{"compound": "Ra₂UPuO₆", "space_group": "Fm-3m, No. 225", "method": "r2SCAN+U", "magnetisation [T]": 0.39}
{"compound": "MnCoNiSb", "space_group": "F-43m, No. 216", "method": "DFT (r2SCAN)", "colour CIELAB (L*)": 77, "colour CIELAB (a*)": 4, "colour CIELAB (b*)": 6, "colour CIELAB (C*)": 7}
{"compound": "Rb₆ZnCoO₅", "space_group": "Cm, No. 8", "method": "r2SCAN+U shifted to the HSE06 gap", "refractive index at long wavelengths": 1.76, "electronic permittivity": 3.11, "refractive index at 589 nm": 1.83, "birefringence at long wavelengths": 0.052, "birefringence at 589 nm": 0.084, "onset of direct absorption at 1 per μm [eV]": 2.64}
{"compound": "BaMgO2", "space_group": "P4/nmm", "system": "Ba vacancy", "method": "r2SCAN with HSE06 band edges", "remark": "further charges may be stable", "transition level above valence band (-1/-2) [eV]": 1.13, "transition level below conduction band (-1/-2) [eV]": 3.06}
{"compound": "HgAlSeBr", "space_group": "Cm, No. 8", "method": "hybrid DFT (HSE06)", "calculated band gap [eV]": 2.6}
{"compound": "C₁₃H₁₀FNO", "space_group": "P2₁, No. 4", "method": "r2SCAN+rVV10", "nearest neighbours (H–N) [Å]": 1.01, "nearest neighbours (C–H) [Å]": 1.08, "nearest neighbours (C–O) [Å]": 1.23, "nearest neighbours (C–F) [Å]": 1.35, "nearest neighbours (C–C) [Å]": 1.38}
{"compound": "ordered Ga₀.₂Al₀.₈P₀.₂As₀.₈", "space_group": "Imm2, No. 44", "system": "under an applied pressure of 1.5 GPa", "method": "DFT (r2SCAN)", "longest distance from Ga to its first shell of neighbours [Å]": 2.440, "change in volume [%]": -1.835}
{"compound": "BaGdCl₅", "space_group": "C2/c, No. 15", "method": "r2SCAN+rVV10", "elastic constant (C44) [GPa]": 14.2, "elastic constant (C55) [GPa]": 29.3, "elastic constant (C66) [GPa]": 14.9, "elastic constant (C15) [GPa]": 4.4, "elastic constant (C25) [GPa]": 6.1, "elastic constant (C35) [GPa]": 1.2}